BaSnZrTiO6 (P4mm), -2.25% biaxial strain in the (001) plane
functional: MACE-MPA-0 (machine-learned potential)
E_strained − E_unstrained: 6.989 meV/atom
mean in-plane stress (negative in compression): -3.489 GPa

Ta2GeSi3 (P4mm), spin-orbit: if heavy
functional: the Boltzmann equation for a metal (r2SCAN, scaled by Ziman's formula, with PBEsol's spin-orbit correction)
phonon-limited electrical resistivity at 77 K from the Ziman formula: 1.19 micro-ohm cm

Hf3Pd2CuZn3 (P-62m)
functional: DFT (r2SCAN)
remark: metallic, and in good metals electrons carry most of the heat
Pugh's ratio B/G: 2.93
longitudinal acoustic velocity: 4.32 km s⁻¹
transverse speed of sound: 2.09 km s⁻¹
average elastic wave velocity vm: 2.35 km s⁻¹
θ_Debye: 275 K
κL,min: 0.73 W/mK

Nb4VIr5 (P4/mmm)
functional: DFT (r2SCAN)
atomic volume: 15 Å3/atom

CaGeN2(001) [I-42d]/BaCu2O2(001) [I41/amd] interface
functional: r2SCAN+rVV10 with HSE06 band edges
band offset VBM(CaGeN2) − VBM(BaCu2O2): -0.57 eV
band offset CBM(CaGeN2) − CBM(BaCu2O2): 0.85 eV

YSeS (Immm)
functional: HSE06+SOC
intrinsic charge-carrier density (ni, 600 K): 1.3e+15 cm^-3
intrinsic charge-carrier density (ni, 900 K): 1.3e+17 cm^-3

KP4N7 (Pnma)
functional: DFT (r2SCAN)
potassium phonon band centre: 116 cm-1
phosphorus phonon band centre: 584 cm-1
nitrogen phonon band centre: 663 cm-1

Ba4Sb6O19 (I23), Mo_Sb
functional: r2SCAN with HSE06 band edges
ZPL energy for hole capture by the 0 charge state: 1.65 eV
relaxation energy E_rel (hole capture, initial charge 0): 0.80 eV
mean energy of the phonons coupled to hole capture by a centre of charge 0: 79 meV
lower bound on the Huang–Rhys factor S for hole capture in charge state 0: 10.1
classical hole capture barrier (q = 0): 0.23 eV
PL peak position for radiative hole capture by the 0 charge state: 0.85 eV

Ag3InF7 (Cm)
functional: DFT (r2SCAN)
dNN(In–F): 2.10 angstrom
dNN(Ag–F): 2.23 angstrom

Cs6ZnCoO5 (Cm)
functional: r2SCAN+U+rVV10
Cs 5p electron count per atom (filled states): 5.9
cesium 5p band centre (filled states only, valence band top at zero): -8.89 eV
Zn 3d electron count per atom (filled states): 9.9
zinc 3d band centre (filled states only, valence band top at zero): -5.57 eV
Co 3d electron count per atom (filled states): 7.2
cobalt 3d band centre (filled states only, valence band top at zero): -2.93 eV

Zn2OS (I-42d), S_i, in the growth that favours it most
functional: r2SCAN with HSE06 band edges
E_form (EF at midgap): 2.79 eV

Mn2HgCd (P4/mmm)
functional: DFT (r2SCAN)
density: 9.68 g/cm3
cohesive energy of the solid: 1.96 eV/atom
electronic DOS g(EF): 0.296 per eV per atom

Na2Sn(C2O4)2 (C2/c)
functional: DFT (r2SCAN)
E_form: -1.5 eV/atom

Eu2Cu3Ag6In8 (R-3m)
functional: DFT-PBEsol
fully quasi-harmonic average linear thermal expansivity at 300 K using the PBEsol functional: 23.0 ×10⁻⁶ K⁻¹
fraction of the positive expansion contribution compensated by NTE modes (mode Grüneisen parameter γi < 0) at 300 K, calculated with PBEsol: 0.00 %

MoTeS4 (P2/m)
functional: r2SCAN+rVV10
atomic volume: 23 Å3/atom

CsUH2Cl8 (P-1)
functional: r2SCAN+rVV10 shifted to the HSE06 gap
refractive index at 589 nm in a direction 28° from the a axis: 1.73
n(589 nm) at 26° from the b axis: 1.74
refractive index at 29° from [001] at a wavelength of 589 nm: 1.79

Cd2ZnS2Te (P3m1)
functional: DFT-PBEsol
theoretical bandgap energy: 0.0 eV

WInO4 (Cmmm)
functional: DFT-PBEsol
theoretical bandgap energy: 0.0 eV

Sr6CdZr(BO3)6 (R-3)
functional: DD-r2SCANH with spin-orbit coupling
theoretical bandgap energy: 7.7 eV

CaB12H12 (C2/c)
functional: r2SCAN with HSE06 band edges
p-type doping limit above the VBM: 2.52 eV
n-type doping limit below the CBM: 1.54 eV

Hg3SnO2F6 (P-3m1)
functional: r2SCAN+rVV10
E_form: -1.8 eV/atom

KY2CuS4 (Cmcm), electron transport
functional: HSE06+SOC
S (600 K, doping 1e+18 cm⁻³): -566 uV/K
S (600 K, doping 1e+19 cm⁻³): -369 uV/K
S (600 K, doping 1e+20 cm⁻³): -184 uV/K
S (600 K, doping 1e+21 cm⁻³): -46 uV/K

LaNi2Al (Pmmn)
functional: DFT (r2SCAN)
remark: metallic, and in good metals electrons carry most of the heat
Pugh's ratio B/G: 3.78
longitudinal acoustic velocity: 4.21 km s⁻¹
transverse speed of sound: 1.86 km s⁻¹
average elastic wave velocity vm: 2.10 km s⁻¹
θ_Debye: 236 K
κL,min: 0.63 W/mK

chalcopyrite AgGaSe2, Vac_Se
functional: r2SCAN+rVV10 with HSE06 band edges
number of unpaired electrons in the +2 charge state: 0.00
number of unpaired electrons in the 0 charge state: 0.00
number of unpaired electrons in the -1 charge state: 1